First-principles data

## Cu4AgNb [F-43m, cubic]
DFT-r2SCAN results
volume of the conventional unit cell: 319.1 Å³
number of atoms in the cell: 24
volume per atom: 13.30 Å³

## NbW [Cmmm, orthorhombic]
DFT-r2SCAN results
volume of the conventional unit cell: 67.14 Å³
number of atoms in the cell: 4